crystal & space group & theory & result \\
\hline
lanthanum molybdenum boride (LaMoB3) & P2_1/m & r²SCAN & La 5d projected DOS at the Fermi level (states/eV per La atom) 0.44; La 4f projected DOS at the Fermi level (states/eV per La atom) 0.15; Mo 4d projected DOS at the Fermi level (states/eV per Mo atom) 0.74; B 2p projected DOS at the Fermi level (states/eV per B atom) 0.088 \\
thallium gold protactinium telluride (TlAuPaTe4) & P2_1/m & r²SCAN+rVV10 & Tl 6s projected DOS at the Fermi level (states/eV per Tl atom) 0.001; Tl 6p projected DOS at the Fermi level (states/eV per Tl atom) 0.025; Au 5d projected DOS at the Fermi level (states/eV per Au atom) 0.026; Pa 6d projected DOS at the Fermi level (states/eV per Pa atom) 0.061; Pa 5f projected DOS at the Fermi level (states/eV per Pa atom) 1.15; Te 5s projected DOS at the Fermi level (states/eV per Te atom) 0.004 \\
barium palladium arsenide (Ba2Pd6As3) & P-62m & r²SCAN & Ba 5d projected DOS at the Fermi level (states/eV per Ba atom) 0.16; Pd 4d projected DOS at the Fermi level (states/eV per Pd atom) 0.19; As 4s projected DOS at the Fermi level (states/eV per As atom) 0.018; As 4p projected DOS at the Fermi level (states/eV per As atom) 0.26 \\
intermetallic V2RhIr9 & P4/mmm & r²SCAN & V 3d projected DOS at the Fermi level (states/eV per V atom) 0.85; Rh 4d projected DOS at the Fermi level (states/eV per Rh atom) 1.56; Ir 5d projected DOS at the Fermi level (states/eV per Ir atom) 0.62 \\
Zr4N3 & C2/m & r²SCAN & Zr 4d projected DOS at the Fermi level (states/eV per Zr atom) 0.49; N 2p projected DOS at the Fermi level (states/eV per N atom) 0.097 \\
strontium gallium oxide (Sr6Ga3O) & Cmc2_1 & r²SCAN & Sr 4d projected DOS at the Fermi level (states/eV per Sr atom) 0.26; Ga 4s projected DOS at the Fermi level (states/eV per Ga atom) 0.016; Ga 4p projected DOS at the Fermi level (states/eV per Ga atom) 0.49; O 2p projected DOS at the Fermi level (states/eV per O atom) 0.020 \\
HoMn2 & P63/mmc & r²SCAN & Ho 5d projected DOS at the Fermi level (states/eV per Ho atom) 0.75; Mn 3d projected DOS at the Fermi level (states/eV per Mn atom) 0.52 \\
intermetallic NiCu5 & Amm2 & r²SCAN & Ni 3d projected DOS at the Fermi level (states/eV per Ni atom) 0.91; Cu 3d projected DOS at the Fermi level (states/eV per Cu atom) 0.12 \\